First-principles data

With SevenNet-0 (machine-learned potential), we obtain for Ba1 Mg3 Rh2 (space group P6/mmm, no. 191) (remark: doubtful: it relaxed to a cell whose proportions differ from the given one's by over 8%) a C44 of 40.98 GPa, a Poisson's ratio νH in the Hill approximation of 0.329, a polycrystalline longitudinal sound velocity of 4.325 km/s, a shear sound speed (polycrystalline) of 2.185 km/s and a Debye temperature from elastic constants of 258.7 K.

With PBEsol, we obtain for Ag1 Bi1 O1 Te1 (space group P4/nmm, no. 129) a C44 of 35.13 GPa, a Poisson's ratio νH in the Hill approximation of 0.301, a polycrystalline longitudinal sound velocity of 3.623 km/s, a shear sound speed (polycrystalline) of 1.934 km/s, a Debye temperature from elastic constants of 234.9 K and an electronic density of states near the Fermi level (within about 0.2 eV) of 0.062 states/eV per atom.

With r2SCAN, we obtain for Cr2 Mo4 Nb3 (space group P-3m1, no. 164) (in the unit cell of Nb3W2Mo4) a C44 of 97.49 GPa, a Poisson's ratio νH in the Hill approximation of 0.320, a polycrystalline longitudinal sound velocity of 5.672 km/s, a shear sound speed (polycrystalline) of 2.916 km/s and a Debye temperature from elastic constants of 383.1 K.

Calculations on Al7 Li1 Sr2 (space group P-4m2, no. 115) with MACE-MPA-0 (machine-learned potential) yield a C44 of 33.03 GPa, a Poisson's ratio νH in the Hill approximation of 0.252, a polycrystalline longitudinal sound velocity of 5.638 km/s, a shear sound speed (polycrystalline) of 3.248 km/s and a Debye temperature from elastic constants of 382.1 K.

With PET-OMAD-S (machine-learned potential), we obtain for MgZnInAl2 (space group I4mm) a C44 of 27.18 GPa, a Poisson's ratio νH in the Hill approximation of 0.294, a polycrystalline longitudinal sound velocity of 4.679 km/s, a shear sound speed (polycrystalline) of 2.526 km/s and a Debye temperature from elastic constants of 309.8 K.

With PET-OMAD-S (machine-learned potential), we obtain for Be1 S2 Se2 Zn3 (space group R3m, no. 160) a C44 of 30.83 GPa, a Poisson's ratio νH in the Hill approximation of 0.291, a polycrystalline longitudinal sound velocity of 5.090 km/s, a shear sound speed (polycrystalline) of 2.761 km/s and a Debye temperature from elastic constants of 341.4 K.

With r2SCAN, we obtain for Cu1 In1 Mg1 (space group F-43m, no. 216) a C44 of 25.68 GPa, a Poisson's ratio νH in the Hill approximation of 0.312, a polycrystalline longitudinal sound velocity of 4.232 km/s, a shear sound speed (polycrystalline) of 2.213 km/s and a Debye temperature from elastic constants of 271.7 K.

With SevenNet-0 (machine-learned potential), we obtain for Al6 Ir1 Sm1 (space group P4/mmm, no. 123) (remark: not the ground state) a C44 of 23.33 GPa, a Poisson's ratio νH in the Hill approximation of 0.382, a polycrystalline longitudinal sound velocity of 4.798 km/s, a shear sound speed (polycrystalline) of 2.094 km/s and a Debye temperature from elastic constants of 263.2 K.

With MACE-MPA-0+D3(BJ) (machine-learned potential), we obtain for Sb1 Se3 Si1 (space group R-3, no. 148) a C44 of 5.87 GPa, a maximum zone-centre vibrational frequency of the computational cell of 488.6 cm⁻¹ and a Poisson's ratio νH in the Hill approximation of 0.292.

Calculations on Cu1 Pt1 W1 (space group P-6m2, no. 187) with PET-OMAD-S (machine-learned potential) yield a C44 of 59.69 GPa, a Poisson's ratio νH in the Hill approximation of 0.333, a polycrystalline longitudinal sound velocity of 4.721 km/s, a shear sound speed (polycrystalline) of 2.363 km/s and a Debye temperature from elastic constants of 327.9 K.

With PET-OMAD-S (machine-learned potential), we obtain for Ga1 Pd1 Zr1 (space group P6_3/mmc, no. 194) a C44 of 37.85 GPa, a Poisson's ratio νH in the Hill approximation of 0.335, a polycrystalline longitudinal sound velocity of 4.661 km/s, a shear sound speed (polycrystalline) of 2.322 km/s and a Debye temperature from elastic constants of 304.2 K.

Calculations on Ga2 O6 Pt1 Sr1 (space group R-3, no. 148) with MACE-MPA-0 (machine-learned potential) yield a C44 of 25.11 GPa, a Poisson's ratio νH in the Hill approximation of 0.304, a polycrystalline longitudinal sound velocity of 5.119 km/s, a shear sound speed (polycrystalline) of 2.714 km/s and a Debye temperature from elastic constants of 375.0 K.

With MACE-MPA-0 (machine-learned potential), we obtain for Bi4 Ta3 (space group I4/mmm, no. 139) a C44 of 2.95 GPa and a Poisson's ratio νH in the Hill approximation of 0.328.

With PBEsol, we obtain for Co1 Ga1 Sn1 (space group F-43m, no. 216) a C44 of 45.11 GPa, a Poisson's ratio νH in the Hill approximation of 0.332, a polycrystalline longitudinal sound velocity of 4.713 km/s, a shear sound speed (polycrystalline) of 2.364 km/s and a Debye temperature from elastic constants of 308.6 K.

Calculations on Ge3 Ni1 Pt2 Ti3 (space group P3m1, no. 156) with PET-OMat-S+D3(BJ) (machine-learned potential) yield a C44 of 62.11 GPa, a Poisson's ratio νH in the Hill approximation of 0.316, a polycrystalline longitudinal sound velocity of 5.215 km/s, a shear sound speed (polycrystalline) of 2.706 km/s and a Debye temperature from elastic constants of 354.4 K.

Calculations on BeAg2SnTe4 (space group I-42m) with PET-OMAD-S (machine-learned potential) yield a C44 of 20.54 GPa, a Poisson's ratio νH in the Hill approximation of 0.357, a polycrystalline longitudinal sound velocity of 3.337 km/s, a shear sound speed (polycrystalline) of 1.572 km/s and a Debye temperature from elastic constants of 170.6 K.

With PET-OMAD-S (machine-learned potential), we obtain for In2Al5P3As4 (space group R3m) a C44 of 29.88 GPa, a Poisson's ratio νH in the Hill approximation of 0.285, a hardness (Vickers, empirical estimate) of 5.189 GPa, a polycrystalline longitudinal sound velocity of 5.439 km/s, a shear sound speed (polycrystalline) of 2.981 km/s and a Debye temperature from elastic constants of 346.8 K.

With MACE-MPA-0 (machine-learned potential), we obtain for Ca1 Ge1 N4 Si1 Zn1 (space group I-4, no. 82) a C44 of 112.0 GPa, a maximum zone-centre vibrational frequency of the computational cell of 792.7 cm⁻¹, a mixing energy relative to CaZnSi2N4 and CaZnGe2N4 in the I-4 structure of 17.74 meV per atom, a Poisson's ratio νH in the Hill approximation of 0.310, a polycrystalline longitudinal sound velocity of 7.303 km/s and a shear sound speed (polycrystalline) of 3.829 km/s.

With SevenNet-l3i5 (machine-learned potential), we obtain for Cs2 O6 Sn1 Te1 (space group R3, no. 146) a C44 of 17.82 GPa, a Poisson's ratio νH in the Hill approximation of 0.254, a polycrystalline longitudinal sound velocity of 3.605 km/s, a shear sound speed (polycrystalline) of 2.070 km/s and a Debye temperature from elastic constants of 250.8 K.